Q: What does r2SCAN+U give for NiCoSnF6 (space group P312)?
A: The mean Bader atomic volume of nickel is 8.8 Å^3, the mean Bader atomic volume of cobalt is 9.2 Å^3, the mean Bader atomic volume of tin is 20.0 Å^3 and the mean Bader atomic volume of fluorine is 14.6 Å^3.

Q: What does DFT (r2SCAN) give for BaPtSn (space group C2/m)?
A: The mean Bader atomic volume of barium is 28.3 Å^3, the mean Bader atomic volume of platinum is 28.2 Å^3 and the mean Bader atomic volume of tin is 31.5 Å^3.